Bi$_{2}$TeS$_{2}$ in R-3m, No. 166 by AMSET without the carriers' screening of phonons (r²SCAN's bands fitted to HSE06's, with spin-orbit coupling) => Fröhlich scattering fraction for electrons in the impurity-free crystal at 600 K 97 %, AMSET peak σS² along the most favourable axis divided by σS² along the least favourable axis at equal n-type doping and 600 K 15.2, peak n-type thermoelectric power factor S²σ at 600 K along the most favorable axis, from AMSET 6.6 μW/(cm K²), n-type electrical conductivity from AMSET at a carrier density of 10¹⁹ cm⁻³ and T = 600 K 136 S/cm, electron mobility at n = 10¹⁹ cm⁻³ and 600 K (AMSET) 85 cm²/(V s)
NaInS$_{2}$ in R-3m, No. 166 by AMSET without the carriers' screening of phonons (r²SCAN's bands fitted to HSE06's, with spin-orbit coupling) => Fröhlich scattering fraction for electrons in the impurity-free crystal at 600 K 96 %, AMSET peak σS² along the most favourable axis divided by σS² along the least favourable axis at equal n-type doping and 600 K 1.9, peak n-type thermoelectric power factor S²σ at 600 K along the most favorable axis, from AMSET 8.8 μW/(cm K²), n-type electrical conductivity from AMSET at a carrier density of 10¹⁹ cm⁻³ and T = 600 K 23 S/cm, electron mobility at n = 10¹⁹ cm⁻³ and 600 K (AMSET) 14 cm²/(V s)